{"compound": "tetragonal LaPd2Al2", "space_group": "P4/nmm", "method": "PET-OMAD-S (machine-learned potential)", "unit cell volume (Z = 2) [Å³]": 192.1, "volume per atom [Å³]": 19.21}
{"compound": "trigonal RbCdSnBr6", "space_group": "P-31c", "method": "r2SCAN+rVV10", "unit cell volume (18 atoms) [Å³]": 650.7}
{"compound": "cubic V6CoGa", "space_group": "Pm-3", "method": "r²SCAN", "unit cell volume [Å³]": 102.6, "number of formula units Z": 1}
{"compound": "tetragonal V4Mn4Co", "space_group": "I4/mmm", "method": "GGA-PBEsol", "unit cell volume [Å³]": 205.1, "number of formula units Z": 2}
{"compound": "rhombohedral Au2CuAg2Sn", "space_group": "R3m", "method": "r²SCAN", "unit cell volume (hexagonal axes) [Å³]": 368.9, "number of atoms in the cell": 18, "volume per atom [Å³]": 20.49}
{"compound": "monoclinic TiSnSe4", "space_group": "P2/m", "method": "optB88-vdW", "unit cell volume [Å³]": 151.1, "number of formula units Z": 1}
{"compound": "trigonal WTiSiC3", "space_group": "P3m1", "method": "r²SCAN", "unit cell volume [Å³]": 72.57, "number of formula units Z": 1, "volume per atom [Å³]": 12.09}
{"compound": "AgCr2Se3Cl", "space_group": "Ima2", "method": "r²SCAN", "unit cell volume (Z = 4) [Å³]": 613.8, "volume per atom [Å³]": 21.92}
{"compound": "rhombohedral CuAc4HgGe2", "space_group": "R-3m", "method": "GGA-PBEsol", "unit cell volume (hexagonal axes, Z = 3) [Å³]": 681.2}
{"compound": "Cs2TaSBr5", "space_group": "I4mm", "method": "PET-OMAD-S (machine-learned potential)", "unit cell volume [Å³]": 597.2, "number of atoms in the cell": 18, "volume per atom [Å³]": 33.18}
{"compound": "Pb4CdSe3Te2", "space_group": "R-3m", "method": "PBE0", "unit cell volume (hexagonal axes) [Å³]": 898.4, "number of formula units Z": 3}
{"compound": "triclinic Sr4SnN4", "space_group": "P-1", "method": "r2SCAN+rVV10", "unit cell volume (18 atoms) [Å³]": 343.8}